Computed values

YScC (P2/m), +2.4% uniaxial strain along [010], other dimensions held
functional: PET-OMat-S (machine-learned potential)
lowest zone-center optical phonon frequency (negative if imaginary): 122.0 cm^-1

CoAuCu (P3m1, no. 156), +2% biaxial strain in the (11-20) plane
functional: EAM (force field)
lowest zone-center optical phonon frequency (negative if imaginary): 63.46 cm^-1

Y5SnSe5 (C2/m, no. 12)
functional: r²SCAN+rVV10
ρλ figure of merit along the worst transport axis: 52.3 ×10⁻¹⁶ Ω m²

Rh(111) [Fm-3m] on a Sc5Si3(0001) [P6_3/mcm] substrate
functional: r²SCAN+rVV10
ideal work of separation: 4.31 J m⁻²
shortest distance across the interface: 2.29 Å
V_CPD: 1.05 eV